Ni₇Pt₄ (P1̄, triclinic) was studied in r2SCAN, where its Ni 3d partial density of states at the Fermi level per eV per Ni atom equals 1.01 and its Pt 5d partial density of states at the Fermi level per eV per Pt atom equals 0.54.

Within r2SCAN, NbNi₁₂Al₃ (P4/mmm, tetragonal) is found to have a Nb 4d partial density of states at the Fermi level per eV per Nb atom of 0.23, a Ni 3d partial density of states at the Fermi level per eV per Ni atom of 0.54 and an Al 3p partial density of states at the Fermi level per eV per Al atom of 0.12.